Computed values

Calculations on Al2SbP (I-42d) with SevenNet-0 (machine-learned potential) yield a cell volume V of 822.3 Å³, a number of formula units Z of 8 and a volume per atom of 25.70 Å³.
With DFT (r2SCAN), we obtain for Ni₅Si (C2/m, no. 12) (remark: doubtful) a cell volume V of 125.3 Å³ and a number of atoms in the cell of 12.